{"compound": "Cl6GeMn2", "space_group": "#12", "method": "r2SCAN+U+rVV10 shifted to the HSE06 gap", "refractive index at 589 nm in a direction 5° from the a axis": 1.99, "b-axis refractive index at 589 nm": 2.09, "refractive index (589 nm, nearly ⊥ ab plane)": 2.10}
{"compound": "K3O8P2Yb", "space_group": "#12", "method": "r2SCAN shifted to the HSE06 gap", "n(589 nm) at 42° from c": 1.56, "b-axis refractive index at 589 nm": 1.57, "refractive index at 589 nm in a direction 41° from the a axis": 1.58}
{"compound": "CrMoNpO6", "space_group": "#163", "method": "r2SCAN+U shifted to the HSE06 gap", "ordinary refractive index at 589 nm": 3.08, "c-axis refractive index at 589 nm": 2.60}
{"compound": "BaSrMnSe3", "space_group": "Pnma", "method": "r2SCAN+rVV10 shifted to the HSE06 gap", "index of refraction along a at a wavelength of 589 nm": 2.47, "b-axis refractive index at 589 nm": 2.52, "c-axis refractive index at 589 nm": 2.48}
{"compound": "As2Ba4O", "space_group": "#64", "method": "r2SCAN+rVV10 shifted to the HSE06 gap", "index of refraction along a at a wavelength of 589 nm": 3.28, "b-axis refractive index at 589 nm": 3.30, "c-axis refractive index at 589 nm": 3.29}
{"compound": "C16H19NO4", "space_group": "#4", "method": "r2SCAN+rVV10 shifted to the HSE06 gap", "n(589 nm) at 16° from c": 1.57, "refractive index at 589 nm in a direction 29° from the a axis": 1.75, "b-axis refractive index at 589 nm": 1.88}
{"compound": "niobium oxynitride", "space_group": "#12", "method": "r2SCAN shifted to the HSE06 gap", "index of refraction at 589 nm for light polarized perpendicular to the ab-plane": 2.71, "b-axis refractive index at 589 nm": 2.88, "index of refraction along a at a wavelength of 589 nm": 3.12}
{"compound": "AgMgO7P2", "space_group": "#5", "method": "r2SCAN shifted to the HSE06 gap", "refractive index at 589 nm in a direction 29° from the a axis": 1.80, "b-axis refractive index at 589 nm": 2.71, "n(589 nm) at 43° from c": 2.95}
{"compound": "Rb3AuCl2", "space_group": "I4/mmm", "method": "r2SCAN+rVV10 shifted to the HSE06 gap", "ordinary refractive index at 589 nm": 1.87, "c-axis refractive index at 589 nm": 1.81}
{"compound": "C32H24N6O2", "space_group": "#2", "method": "r2SCAN+rVV10 shifted to the HSE06 gap", "589 nm refractive index along an indicatrix axis inclined at 41° to b": 1.56, "refractive index at 589 nm in a direction 25° from the a axis": 2.08, "n(589 nm) at 22° from c": 2.16}
{"compound": "alpha-VO(SO4)", "space_group": "P4/n", "method": "r2SCAN+U+rVV10 shifted to the HSE06 gap", "ordinary refractive index at 589 nm": 1.82, "c-axis refractive index at 589 nm": 2.04, "measured": "VO(SO4) (phase not stated): refractive index = 1.778 (at 589 nm, middle principal value), refractive index = 1.845 (at 589 nm, greatest principal value)"}
{"compound": "Ag2CdSe2SiTe2", "space_group": "#42", "method": "r2SCAN+rVV10 shifted to the HSE06 gap", "index of refraction along a at a wavelength of 589 nm": 2.72, "b-axis refractive index at 589 nm": 3.22, "c-axis refractive index at 589 nm": 3.21}
{"compound": "CsLi2SbS4", "space_group": "I-42m", "method": "r2SCAN+rVV10 shifted to the HSE06 gap", "ordinary refractive index at 589 nm": 2.16, "c-axis refractive index at 589 nm": 2.15}
{"compound": "RbK3Np2Se6", "space_group": "C2/m", "method": "r2SCAN+rVV10 shifted to the HSE06 gap", "n(589 nm) at 21° from c": 2.39, "589 nm refractive index along an indicatrix axis inclined at 8° to b": 2.49, "refractive index at 589 nm in a direction 34° from the a axis": 2.89}
{"compound": "C13H11NNiO6", "space_group": "P-1", "method": "r2SCAN+rVV10 shifted to the HSE06 gap", "n(589 nm) at 31° from c": 1.67, "589 nm refractive index along an indicatrix axis inclined at 17° to b": 1.81, "refractive index at 589 nm in a direction 45° from the a axis": 1.94}
{"compound": "K4AtBr3", "space_group": "Cmmm", "method": "r2SCAN shifted to the HSE06 gap + spin-orbit coupling", "index of refraction along a at a wavelength of 589 nm": 1.72, "b-axis refractive index at 589 nm": 1.71, "c-axis refractive index at 589 nm": 1.72}